First-principles data

At the r2SCAN+rVV10 level, CsPt2Se3 in R-3m (at 300 K) shows a median velocity of phonons carrying heat along the best-conducting direction of 1.1 km s⁻¹ and a median relaxation time τ of the heat carriers in the direction of maximum thermal conductivity of 16 ps.

According to r²SCAN, Sc3Se2S in Immm (remark: metallic, and in good metals electrons carry most of the heat) has a Pugh ratio (K/G) of 1.81, a longitudinal elastic wave velocity (vl) of 5.82 km s⁻¹, a shear-wave speed cs of 3.28 km s⁻¹, an average speed of sound of 3.65 km s⁻¹, a TD of 404 K and a minimum phonon thermal conductivity of 0.95 W/(m K).

According to HSE06+BSE, Ti2BiKO6 in Pmm2 has a lowest direct exciton binding energy of 0.895 eV, a lowest dipole-allowed exciton energy of 4.288 eV and a n_BSE(589 nm) of 2.350.

At the GGA-PBEsol level, a neutral Ca interstitial in Ba3CaTe4 in Cmmm (32-atom cell, from the pure elements) shows an energy of formation of 1.56 eV.

At the r²SCAN level, MnZnSr2O2S2 in P3m1 shows a strontium phonon band centre of 135 cm⁻¹, a zinc phonon band centre of 149 cm⁻¹, a manganese phonon band centre of 177 cm⁻¹, an oxygen phonon band centre of 386 cm⁻¹ and a sulfur phonon band centre of 225 cm⁻¹.

At the r²SCAN level, a dilute As solute in Y5Si4 in Pnma (remark: it replaces Si; with a chemical potential of -1.37 eV for the replaced atom) shows a heat of solution ΔH_sol from the pure element of -2.54 eV.

At the r²SCAN level, Zr2PaLi3S6 in C2/m shows a DOS at EF with SOC of 0.35 per eV per atom.

At the r2SCAN and r2SCAN+rVV10 level, CaPO3F·2H2O in P-1 shows a highest longitudinal-optic (LO) polar mode frequency of 3703 cm⁻¹.

At the r2SCAN+rVV10 level, La3NbS5 in Cm shows a theoretical density of 5.42 g/cc, an energy above the lowest-energy combination of other phases of 53 meV/atom, a cohesive energy of 6.08 eV per atom and a DOS(EF) of 0.21 per eV per atom.

At the r²SCAN level, Sc4PdPt2 in R-3m shows an interband imaginary permittivity ε″ at 0.5 eV of 38, an interband imaginary permittivity ε″ at 0.75 eV of 37, an interband imaginary permittivity ε″ at 1 eV of 39, an interband imaginary permittivity ε″ at 1.25 eV of 27, an interband imaginary permittivity ε″ at 1.5 eV of 21 and an interband imaginary permittivity ε″ at 2 eV of 9.6.

According to r²SCAN, zinc blende BeTe (-0.75% [110] uniaxial strain) has a frequency of the lowest Γ-point optical mode (negative values denote imaginary frequencies) of 456.5 cm⁻¹, an average lattice thermal conductivity at 300 K of 80.35 W/(m K) and a Tr(κL)/3 at 300 K with zero isotopic mass variance of 164.2 W/(m K).

At the HSE06 + SOC level, electrons in Ba2ZrTiN4 in P4mm shows a thermoelectric power (TEP) at 300 K with doping of 1e+18 per cubic centimetre of -464 μV K⁻¹, a thermoelectric power (TEP) at 300 K with doping of 1e+19 per cubic centimetre of -266 μV K⁻¹ and a thermoelectric power (TEP) at 300 K with doping of 1e+20 per cubic centimetre of -80 μV K⁻¹.

According to r²SCAN, Fe3MnZr2 in P63/mmc has a partial DOS of Zr 4d states at EF per eV and Zr atom of 0.28, a partial DOS of Mn 3d states at EF per eV and Mn atom of 0.37 and a partial DOS of Fe 3d states at EF per eV and Fe atom of 0.27.

According to r²SCAN, a configurationally random alloy of Fe0.75Ru0.25Al6 in Cmcm has a mean first-shell distance R for Ru–Al pairs of 2.57 Å and a mean first-shell distance R for Fe–Al pairs of 2.52 Å.

According to HSE06 + SOC, n-type carriers in BaSb2O6 in P-31m has a thermoelectric power (TEP) at 300 K with doping of 1e+18 per cubic centimetre of -386 μV K⁻¹, a thermoelectric power (TEP) at 300 K with doping of 1e+19 per cubic centimetre of -197 μV K⁻¹ and a thermoelectric power (TEP) at 300 K with doping of 1e+20 per cubic centimetre of -61 μV K⁻¹.

At the r2SCAN shifted to the HSE06 gap level, AlNaSiS4 in Cmcm shows a long-wavelength refractive index of 2.06, an ε∞ of 4.23, a refractive index at 589 nm of 2.11, a zero-frequency electronic birefringence Δn(0) of 0.099, a birefringence (λ = 589 nm) of 0.107 and a V-number of 26.

At the PBEsol+DMFT level, AlMo3W3Ta in R3 shows a largest long-lived d-shell local moment in the paramagnetic state of 0.050 μB, a largest unscreened (instantaneous) d-shell local moment of 1.742 μB and a quasiparticle mass enhancement of 1.048.

According to r²SCAN, Sn3Ca6SrN2 in Cmmm has a wavelength of the dip in reflectivity of 670 nm and a reflectivity at the bottom of the spectral dip of 35 %.

At the PET-MAD-S 1.6 (machine-learned potential) level, LaBa3 in P4/mmm shows an elastic stiffness constant C44 of 11.40 GPa, a Poisson's ratio from the Hill-averaged bulk and shear moduli of 0.258, an aggregate compressional wave velocity VP of 2.084 km s⁻¹, a speed of sound (shear waves, polycrystal) of 1.190 km s⁻¹ and a Debye temperature derived from elastic moduli of 104.2 K.

According to r²SCAN, AuPdTi4 in P4/mmm has a Vzz(Pd) of -7.34 ×10²¹ V/m², a palladium electric field gradient (EFG) asymmetry parameter of 0.00, an absolute value of the nuclear quadrupole coupling constant of palladium of 117 MHz and a highest NQR transition frequency for Pd of 35.2 MHz.

According to r2SCAN with HSE06 band edges, a vanadium diboride contact on 3C-SiC (100) (remark: this method failed its lab check) has an electron barrier height of -0.09 eV and a hole barrier height of 2.32 eV.

According to r2SCAN+rVV10 shifted to the HSE06 gap, SrCa5Sb4 in C2/m has a theoretical excess of the optical onset over the energy gap of 0.61 eV, an optical absorption edge at 10 μm⁻¹ (direct transitions only) of 2.26 eV, a 589 nm absorption coefficient due to k-conserving transitions of 7.4 per μm and an ideal solar conversion efficiency of a 0.5 micron thick PV cell without phonon-assisted absorption of 17.0 %.

According to r2SCAN+U+rVV10, VO3H2 in C2/c has a theoretical energy gap of 1.48 eV.

At the r2SCAN+rVV10 with HSE06 band edges level, Sb on S's site in SbPS4 in P-1 (site 2i at 0.2 0.87 0.75) shows a no-phonon line energy for electron trapping by the defect in charge state 0 of 1.49 eV, a Franck–Condon shift for electron capture at charge 0 of 0.60 eV, an average phonon energy ⟨ħω⟩ for electron trapping at a defect of charge 0 of 23 meV, a lower bound on the HR factor for electron capture at charge 0 of 25.6, a classical electron capture barrier ΔEb (initial charge 0) of 0.33 eV and a peak photon energy emitted if electron capture by the 0 charge state is radiative of 0.89 eV.